{"formula": "La2PdPtGe4", "sg": "Amm2", "xc": "DFT (r2SCAN)", "hull distance [meV atom⁻¹]": 1, "cohesive energy (E_coh) [eV/atom]": 5.09, "DOS at the Fermi level [per eV per atom]": 0.33, "γ_band [mJ/(mol K²)]": 6.16, "ρ [g/cc]": 8.52, "ΔHf (incl. SOC) [eV/atom]": -0.943}
{"formula": "SrCaGa4O8", "sg": "Imm2", "xc": "DFT (r2SCAN)", "vibrational entropy at 50 K [J/(mol K)]": 27, "vibrational entropy at 100 K [J/(mol K)]": 88, "vibrational entropy at 200 K [J/(mol K)]": 207, "vibrational entropy at 298 K [J/(mol K)]": 304, "vibrational entropy at 600 K [J/(mol K)]": 514, "vibrational entropy at 1000 K [J/(mol K)]": 683}
{"formula": "TiB", "sg": "Pnma", "case": "-1.2% biaxial strain in the (010) plane", "xc": "PBEsol+DMFT", "γel [mJ/(mol K²)]": 2.606, "experiment": "unstrained TiB (Pnma): Sommerfeld coefficient = 2.96 mJ/(mol K²)"}
{"formula": "Co4Ni15Cu", "sg": "P4/mmm", "xc": "DFT (r2SCAN)", "hull distance [meV atom⁻¹]": 27, "cohesive energy (E_coh) [eV/atom]": 4.61, "DOS at the Fermi level [per eV per atom]": 1.05, "γ_band [mJ/(mol K²)]": 49.4, "ρ [g/cc]": 9.21}
{"formula": "Ti4Mn3Ru", "sg": "Pmmm", "xc": "PBEsol+DMFT", "γel [mJ/(mol K²)]": 22.936}
{"formula": "Sm2ThS5", "sg": "Pnma", "xc": "DFT (r2SCAN)", "vibrational entropy at 50 K [J/(mol K)]": 28.8, "vibrational entropy at 100 K [J/(mol K)]": 88.8, "vibrational entropy at 200 K [J/(mol K)]": 190.4, "vibrational entropy at 298 K [J/(mol K)]": 261.6, "vibrational entropy at 600 K [J/(mol K)]": 396.0, "vibrational entropy at 1000 K [J/(mol K)]": 496.8}
{"formula": "K3HgPb4", "sg": "Pmmn", "xc": "DFT (r2SCAN)", "hull distance [meV atom⁻¹]": 22, "cohesive energy (E_coh) [eV/atom]": 2.07, "DOS at the Fermi level [per eV per atom]": 0.31, "γ_band [mJ/(mol K²)]": 5.84, "ρ [g/cc]": 6.09, "ΔHf (incl. SOC) [eV/atom]": -0.321}
{"formula": "Ni3Sn2 with Pt on 6 of 12 Ni sites and Zn on 4 of 8 Sn sites", "xc": "DFT (r2SCAN)", "remark": "it fails the test of stability", "ΔV/V on formation from the elements [%]": -4.60, "formation enthalpy ΔHf [eV/atom]": -0.383, "E(compound) − E(competing phases) [eV/atom]": 0.070}
{"formula": "Ba3Fe3TaSi2O14", "sg": "P321", "xc": "r2SCAN+U", "isochoric molar heat capacity at 50 K [J/(mol K)]": 94, "isochoric molar heat capacity at 100 K [J/(mol K)]": 207, "isochoric molar heat capacity at 200 K [J/(mol K)]": 347, "isochoric molar heat capacity at 298 K [J/(mol K)]": 428, "isochoric molar heat capacity at 600 K [J/(mol K)]": 522, "isochoric molar heat capacity at 1000 K [J/(mol K)]": 554}
{"formula": "ScC", "sg": "Pnma", "xc": "r2SCAN with the coupling to phonons", "linear specific heat coefficient at the r2SCAN level [mJ/(mol K²)]": 1.75, "experiment": "ScC (Fm-3m): Sommerfeld coefficient = 6 mJ/(mol K²) (low-temperature specific heat)"}
{"formula": "Mn7Pd9", "sg": "I4/mmm", "xc": "DFT (r2SCAN)", "heat capacity per unit mass at 300 K [kJ/(kg K)]": 0.292, "electronic specific heat Cel [J/(mol K)]": 3}
{"formula": "Cs4AgNi2AuO8", "sg": "Cm", "xc": "harmonic phonons (r2SCAN+U, with PBEsol+U's Born charges)", "ratio of upper to lower edge of the lowest phonon band gap (r2SCAN+U, 1 if no gap)": 1.09, "zero-point energy (r2SCAN+U) [meV atom⁻¹]": 52.0, "vibrational entropy at 298 K (r2SCAN+U) [J/(mol K)]": 496, "harmonic isochoric heat capacity at 298 K from r2SCAN with a Hubbard U correction [J/(mol K)]": 326}